Simulation summary

## Li3NpSe4 in Fmmm
SevenNet-l3i5 (machine-learned potential) results
conventional cell volume: 1354 Å³
number of formula units Z: 8

## ordered Si0.75Ge0.25O2 in Pmmm
HSE06 hybrid DFT results
volume of the unit cell (12 atoms): 97.54 Å³

## LuO3Y in P2/m
DFT-LDA results
cell volume V (10 atoms): 125.4 Å³

## CuGe2LaRh in I-4m2
r2SCAN meta-GGA results
cell volume V: 185.4 Å³
number of atoms in the cell: 10